Simulation summary

- Cu2NiSc3 in Cmmm, no. 65, pressure: 2 GPa: PBEsol+DMFT linear specific heat coefficient γ 9.438 mJ/(mol K²)
- InLa4Si in P2_1/m, no. 11: r²SCAN E above hull 35 meV/atom, crystal binding energy relative to isolated atoms 4.32 eV/atom, DOS at the Fermi level 0.67 per eV per atom, unrenormalized Sommerfeld coefficient γ0 9.48 mJ/(mol K²), mass per unit volume 6.11 g/cm^3
- AuPd3La2 in Fmmm, no. 69: r²SCAN E above hull 63 meV/atom, crystal binding energy relative to isolated atoms 4.75 eV/atom, DOS at the Fermi level 0.48 per eV per atom, unrenormalized Sommerfeld coefficient γ0 6.72 mJ/(mol K²), mass per unit volume 9.52 g/cm^3, formation energy per atom including spin-orbit coupling -0.816 eV/atom
- In5Rh6Y in Cmmm, no. 65: r²SCAN E above hull 3 meV/atom, crystal binding energy relative to isolated atoms 4.69 eV/atom, DOS at the Fermi level 0.34 per eV per atom, unrenormalized Sommerfeld coefficient γ0 9.7 mJ/(mol K²), mass per unit volume 10.46 g/cm^3
- LaRuZn2 in Pnma: r²SCAN E above hull 0.0 meV/atom, crystal binding energy relative to isolated atoms 3.66 eV/atom, DOS at the Fermi level 0.63 per eV per atom, unrenormalized Sommerfeld coefficient γ0 5.92 mJ/(mol K²), mass per unit volume 7.87 g/cm^3
- Ti3C2N in P-3m1, no. 164, double counting: fixed, bands: pbesol, kelvin: 600: PBEsol+DMFT at 600 K with a fixed double counting spectral weight on magnetic ions normalised to the total at the poorer edge of the DMFT energy gap, assigned 0 if there is no gap or a broad band sets it 0.00 %, electronic heat capacity coefficient by DMFT 3.438 mJ/(mol K²)
- Ir2Y3 in R-3c, no. 167: r²SCAN E above hull 113 meV/atom, crystal binding energy relative to isolated atoms 6.05 eV/atom, DOS at the Fermi level 0.50 per eV per atom, unrenormalized Sommerfeld coefficient γ0 5.90 mJ/(mol K²), mass per unit volume 8.37 g/cm^3, formation energy per atom including spin-orbit coupling -0.696 eV/atom
- Pd4Ag4Ge in I4/mmm, no. 139: PBEsol+DMFT linear specific heat coefficient γ 8.172 mJ/(mol K²)
- PtSnNbS6 in R3, no. 146: PBEsol+DMFT linear specific heat coefficient γ 9.864 mJ/(mol K²)
- AlAgScLa in F-43m, no. 216: r²SCAN E above hull 98 meV/atom, crystal binding energy relative to isolated atoms 3.88 eV/atom, DOS at the Fermi level 0.81 per eV per atom, unrenormalized Sommerfeld coefficient γ0 7.64 mJ/(mol K²), mass per unit volume 5.46 g/cm^3
- TiZrCuS4 in Imma, no. 74: r²SCAN E above hull 5 meV/atom, crystal binding energy relative to isolated atoms 5.17 eV/atom, DOS at the Fermi level 0.44 per eV per atom, unrenormalized Sommerfeld coefficient γ0 7.28 mJ/(mol K²), mass per unit volume 4.13 g/cm^3
- Sn3Ag2Ca in Immm, no. 71: r²SCAN E above hull 111 meV/atom, crystal binding energy relative to isolated atoms 3.11 eV/atom, DOS at the Fermi level 0.39 per eV per atom, unrenormalized Sommerfeld coefficient γ0 5.46 mJ/(mol K²), mass per unit volume 6.93 g/cm^3, formation energy per atom including spin-orbit coupling -0.170 eV/atom